First-principles data

compound & symmetry & system & method & result \\
\hline
TiRuGe & Pnma, orthorhombic & neutral Ru monovacancy (VRu), 24-atom cell & DFT-PBEsol & electronic DOS in a window of about ±0.4 eV centered on the Fermi energy 0.675 states/eV per atom \\
Y3Rh2AuIn3 & P31m & neutral In-on-Rh antisite, 27-atom cell & SCAN+rVV10 & electronic DOS in a window of about ±0.4 eV centered on the Fermi energy 0.555 states/eV per atom \\
ordered Sn$_{0.25}$Si$_{0.75}$ & P3m1, trigonal & - & DFT-PBEsol & electronic DOS in a window of about ±0.4 eV centered on the Fermi energy 0.126 states/eV per atom \\
Ta$_2$AuAl & P4/mmm, tetragonal & Ge atom occupying an Al lattice site (GeAl), 1 in 8 & DFT-PBEsol & electronic DOS in a window of about ±0.4 eV centered on the Fermi energy 0.538 states/eV per atom \\
Cu$_2$ZrTe$_3$ & C2/m, monoclinic & at 4 GPa & DFT (LDA) & electronic DOS in a window of about ±0.4 eV centered on the Fermi energy 0.149 states/eV per atom \\
Sc$_6$Ru$_4$FeCo & P4/mmm, tetragonal & +3% uniaxial strain along [100] & DFT-HSE06 & electronic DOS in a window of about ±0.4 eV centered on the Fermi energy 0.427 states/eV per atom; near-E$_F$ spin polarization -14.43 %; largest local magnetic moment (spin contribution) 3.093 μB \\
W$_4$Ir$_2$PtAg & Pmm2, orthorhombic & - & rSCAN & electronic DOS in a window of about ±0.4 eV centered on the Fermi energy 0.515 states/eV per atom \\
Rh$_2$CuSi & Fm$\bar{3}$m, cubic & Zn atom occupying a Cu lattice site (ZnCu), 1 in 8 & HSE12s & electronic DOS in a window of about ±0.4 eV centered on the Fermi energy 0.224 states/eV per atom \\
WSe$_2$O & P4/mmm, tetragonal & - & MN12-L & electronic DOS in a window of about ±0.4 eV centered on the Fermi energy 0.324 states/eV per atom \\
HfVN$_2$ & P$\bar{6}$, hexagonal & on the lattice of NbVN2 & DFT-PBEsol & electronic DOS in a window of about ±0.4 eV centered on the Fermi energy 0.583 states/eV per atom \\
ordered LaNi$_2$Ge$_{0.5}$Si$_{1.5}$ & P$\bar{4}$m2, tetragonal & neutral Si monovacancy (VSi) (4-fold site), 30-atom cell & DFT-PBEsol & electronic DOS in a window of about ±0.4 eV centered on the Fermi energy 0.703 states/eV per atom \\
Ti$_3$MoCo$_2$Si$_3$ & Amm2, orthorhombic & Hf atom occupying a Ti lattice site (HfTi) (site 2 of 2), 1 in 12 & DFT-r2SCAN & electronic DOS in a window of about ±0.4 eV centered on the Fermi energy 0.527 states/eV per atom \\
ordered SnPtS$_{1.5}$Se$_{2.5}$ & P3m1, trigonal & - & DFT-HSE06 & electronic DOS in a window of about ±0.4 eV centered on the Fermi energy 0.093 states/eV per atom \\
V$_2$MoRu & P4/mmm, tetragonal & Ir atom occupying a Ru lattice site (Ir$_\text{Ru}$), 1 in 8 & DFT-PBEsol & electronic DOS in a window of about ±0.4 eV centered on the Fermi energy 0.713 states/eV per atom \\
C40 NbGe$_2$ & - & neutral Ge-on-Nb antisite defect (GeNb), 27-atom cell & AM05 & electronic DOS in a window of about ±0.4 eV centered on the Fermi energy 0.367 states/eV per atom \\
ScZrRh$_2$ & Fm$\bar{3}$m, cubic & Hf atom occupying a Zr lattice site (HfZr), 1 in 8 & MS-B86bl & electronic DOS in a window of about ±0.4 eV centered on the Fermi energy 0.736 states/eV per atom \\